Computed values

DFT (r2SCAN) gives tetragonal HfRuPtGa in I-4m2 an interband part of Im ε(ω) at a photon energy of 3 eV of 18 and an interband part of Im ε(ω) at a photon energy of 5 eV of 13.

DFT (r2SCAN) gives tetragonal TiTa3Mo4 in P4/mmm an interband part of Im ε(ω) at a photon energy of 0.5 eV of 55, an interband part of Im ε(ω) at a photon energy of 0.75 eV of 36, an interband part of Im ε(ω) at a photon energy of 1 eV of 29, an interband part of Im ε(ω) at a photon energy of 1.25 eV of 28, an interband part of Im ε(ω) at a photon energy of 1.5 eV of 17 and an interband part of Im ε(ω) at a photon energy of 2 eV of 16.

DFT (r2SCAN) predicts that ScMgRh2Ga2 in P-3m1 has an interband part of Im ε(ω) at a photon energy of 3 eV of 13 and an interband part of Im ε(ω) at a photon energy of 5 eV of 6.6.

DFT (r2SCAN) predicts that tetragonal Nb2AlSb3 in P-4m2 has an interband part of Im ε(ω) at a photon energy of 3 eV of 22 and an interband part of Im ε(ω) at a photon energy of 5 eV of 19.

DFT (r2SCAN) predicts that orthorhombic Pd6ZnAl in Cmmm has an interband part of Im ε(ω) at a photon energy of 3 eV of 9.7 and an interband part of Im ε(ω) at a photon energy of 5 eV of 6.9.

DFT (r2SCAN) predicts that monoclinic LaY5S6 in C2/m has an interband part of Im ε(ω) at a photon energy of 3 eV of 1.3 and an interband part of Im ε(ω) at a photon energy of 5 eV of 3.2.

DFT (r2SCAN) predicts that tetragonal ScZr2Ga9 in P4/mmm has an interband part of Im ε(ω) at a photon energy of 0.5 eV of 95, an interband part of Im ε(ω) at a photon energy of 0.75 eV of 39, an interband part of Im ε(ω) at a photon energy of 1 eV of 27, an interband part of Im ε(ω) at a photon energy of 1.25 eV of 25, an interband part of Im ε(ω) at a photon energy of 1.5 eV of 21 and an interband part of Im ε(ω) at a photon energy of 2 eV of 21.

DFT (r2SCAN) predicts that cubic RhPdAuSn in F-43m has an interband part of Im ε(ω) at a photon energy of 0.5 eV of 36, an interband part of Im ε(ω) at a photon energy of 0.75 eV of 18, an interband part of Im ε(ω) at a photon energy of 1 eV of 13, an interband part of Im ε(ω) at a photon energy of 1.25 eV of 14, an interband part of Im ε(ω) at a photon energy of 1.5 eV of 14 and an interband part of Im ε(ω) at a photon energy of 2 eV of 13.

DFT (r2SCAN) predicts that hexagonal GaZr3N2 in P63/mmc has an interband part of Im ε(ω) at a photon energy of 3 eV of 9.5 and an interband part of Im ε(ω) at a photon energy of 5 eV of 5.9.

DFT (r2SCAN) gives HfZrTi2P2 in I4mm an interband part of Im ε(ω) at a photon energy of 3 eV of 15 and an interband part of Im ε(ω) at a photon energy of 5 eV of 9.7.

DFT (r2SCAN) gives Sc6P2OS3 in C2/m an interband part of Im ε(ω) at a photon energy of 3 eV of 5.2 and an interband part of Im ε(ω) at a photon energy of 5 eV of 6.9.

DFT (r2SCAN) gives tetragonal Y3MgAl2 in P4/mmm an interband part of Im ε(ω) at a photon energy of 0.5 eV of 16, an interband part of Im ε(ω) at a photon energy of 0.75 eV of 16, an interband part of Im ε(ω) at a photon energy of 1 eV of 22, an interband part of Im ε(ω) at a photon energy of 1.25 eV of 33, an interband part of Im ε(ω) at a photon energy of 1.5 eV of 37 and an interband part of Im ε(ω) at a photon energy of 2 eV of 24.

DFT (r2SCAN) predicts that SrPd3Ga5 in Cmcm has an interband part of Im ε(ω) at a photon energy of 3 eV of 10 and an interband part of Im ε(ω) at a photon energy of 5 eV of 5.3.

r2SCAN+rVV10 gives tetragonal HfSnBi in P4/nmm an interband part of Im ε(ω) at a photon energy of 0.5 eV of 27, an interband part of Im ε(ω) at a photon energy of 0.75 eV of 25, an interband part of Im ε(ω) at a photon energy of 1 eV of 21, an interband part of Im ε(ω) at a photon energy of 1.25 eV of 15, an interband part of Im ε(ω) at a photon energy of 1.5 eV of 16 and an interband part of Im ε(ω) at a photon energy of 2 eV of 19.

DFT (r2SCAN) gives monoclinic Ag7Al3 in Pm an interband part of Im ε(ω) at a photon energy of 0.5 eV of 109, an interband part of Im ε(ω) at a photon energy of 0.75 eV of 54, an interband part of Im ε(ω) at a photon energy of 1 eV of 30, an interband part of Im ε(ω) at a photon energy of 1.25 eV of 26, an interband part of Im ε(ω) at a photon energy of 1.5 eV of 20 and an interband part of Im ε(ω) at a photon energy of 2 eV of 13.

DFT (r2SCAN) predicts that cubic ScHfRhIr in F-43m has an interband part of Im ε(ω) at a photon energy of 3 eV of 8.3 and an interband part of Im ε(ω) at a photon energy of 5 eV of 14.

DFT (r2SCAN) gives cubic PdPtAuZn in F-43m an interband part of Im ε(ω) at a photon energy of 0.5 eV of 28, an interband part of Im ε(ω) at a photon energy of 0.75 eV of 29, an interband part of Im ε(ω) at a photon energy of 1 eV of 32, an interband part of Im ε(ω) at a photon energy of 1.25 eV of 29, an interband part of Im ε(ω) at a photon energy of 1.5 eV of 22 and an interband part of Im ε(ω) at a photon energy of 2 eV of 17.

DFT (r2SCAN) predicts that monoclinic Zn11AlSn in C2/m has an interband part of Im ε(ω) at a photon energy of 3 eV of 7.3 and an interband part of Im ε(ω) at a photon energy of 5 eV of 1.6.

DFT (r2SCAN) gives tetragonal Y2ScRh5Si2 in P4/mbm an interband part of Im ε(ω) at a photon energy of 0.5 eV of 79, an interband part of Im ε(ω) at a photon energy of 0.75 eV of 44, an interband part of Im ε(ω) at a photon energy of 1 eV of 27, an interband part of Im ε(ω) at a photon energy of 1.25 eV of 19, an interband part of Im ε(ω) at a photon energy of 1.5 eV of 16 and an interband part of Im ε(ω) at a photon energy of 2 eV of 11.

DFT (r2SCAN) gives orthorhombic Ca3Pd3Cu2 in Cmcm an interband part of Im ε(ω) at a photon energy of 3 eV of 8.1 and an interband part of Im ε(ω) at a photon energy of 5 eV of 4.4.

DFT (r2SCAN) gives orthorhombic Ca2ScZn3 in Cmmm an interband part of Im ε(ω) at a photon energy of 0.5 eV of 45, an interband part of Im ε(ω) at a photon energy of 0.75 eV of 24, an interband part of Im ε(ω) at a photon energy of 1 eV of 26, an interband part of Im ε(ω) at a photon energy of 1.25 eV of 18, an interband part of Im ε(ω) at a photon energy of 1.5 eV of 14 and an interband part of Im ε(ω) at a photon energy of 2 eV of 11.

DFT (r2SCAN) gives rhombohedral RhPd2Sn4 in R-3m an interband part of Im ε(ω) at a photon energy of 3 eV of 14 and an interband part of Im ε(ω) at a photon energy of 5 eV of 7.8.

DFT (r2SCAN) gives tetragonal Ba2PtCu3Sb4 in P-4m2 an interband part of Im ε(ω) at a photon energy of 0.5 eV of 74, an interband part of Im ε(ω) at a photon energy of 0.75 eV of 47, an interband part of Im ε(ω) at a photon energy of 1 eV of 20, an interband part of Im ε(ω) at a photon energy of 1.25 eV of 8.7, an interband part of Im ε(ω) at a photon energy of 1.5 eV of 6.0 and an interband part of Im ε(ω) at a photon energy of 2 eV of 9.3.

DFT (r2SCAN) predicts that HfZrPt4Al2 in P-6m2 has an interband part of Im ε(ω) at a photon energy of 3 eV of 18 and an interband part of Im ε(ω) at a photon energy of 5 eV of 9.2.

DFT (r2SCAN) predicts that hexagonal Zr6BBi2 in P-62m has an interband part of Im ε(ω) at a photon energy of 3 eV of 15 and an interband part of Im ε(ω) at a photon energy of 5 eV of 9.5.

DFT (r2SCAN) predicts that RhPdSn2 in Pmc21 has an interband part of Im ε(ω) at a photon energy of 3 eV of 15 and an interband part of Im ε(ω) at a photon energy of 5 eV of 9.1.

DFT (r2SCAN) gives CaRhSi2 in Pnma an interband part of Im ε(ω) at a photon energy of 0.5 eV of 33, an interband part of Im ε(ω) at a photon energy of 0.75 eV of 29, an interband part of Im ε(ω) at a photon energy of 1 eV of 32, an interband part of Im ε(ω) at a photon energy of 1.25 eV of 32, an interband part of Im ε(ω) at a photon energy of 1.5 eV of 23 and an interband part of Im ε(ω) at a photon energy of 2 eV of 18.

DFT (r2SCAN) gives LaNiPdAl in R3m an interband part of Im ε(ω) at a photon energy of 0.5 eV of 65, an interband part of Im ε(ω) at a photon energy of 0.75 eV of 27, an interband part of Im ε(ω) at a photon energy of 1 eV of 24, an interband part of Im ε(ω) at a photon energy of 1.25 eV of 19, an interband part of Im ε(ω) at a photon energy of 1.5 eV of 19 and an interband part of Im ε(ω) at a photon energy of 2 eV of 17.

DFT (r2SCAN) predicts that SrAu2Ga in Pnma has an interband part of Im ε(ω) at a photon energy of 0.5 eV of 54, an interband part of Im ε(ω) at a photon energy of 0.75 eV of 49, an interband part of Im ε(ω) at a photon energy of 1 eV of 54, an interband part of Im ε(ω) at a photon energy of 1.25 eV of 29, an interband part of Im ε(ω) at a photon energy of 1.5 eV of 23 and an interband part of Im ε(ω) at a photon energy of 2 eV of 15.

DFT (r2SCAN) predicts that hexagonal BaSrPt4Sn2 in P-6m2 has an interband part of Im ε(ω) at a photon energy of 3 eV of 5.5 and an interband part of Im ε(ω) at a photon energy of 5 eV of 5.8.

DFT (r2SCAN) predicts that Ca2Ni7AlP3 in I-4m2 has an interband part of Im ε(ω) at a photon energy of 3 eV of 7.1 and an interband part of Im ε(ω) at a photon energy of 5 eV of 5.9.

DFT (r2SCAN) gives hexagonal Sr2Rh12Si7 in P-6 an interband part of Im ε(ω) at a photon energy of 0.5 eV of 77, an interband part of Im ε(ω) at a photon energy of 0.75 eV of 49, an interband part of Im ε(ω) at a photon energy of 1 eV of 41, an interband part of Im ε(ω) at a photon energy of 1.25 eV of 37, an interband part of Im ε(ω) at a photon energy of 1.5 eV of 28 and an interband part of Im ε(ω) at a photon energy of 2 eV of 21.